Formula, Symmetry, Functional, Site moments without the 4f moments of Pr (Ce) [μB]
Tl3Ce2PrS6, C2/m, r2SCAN+rVV10, 0.99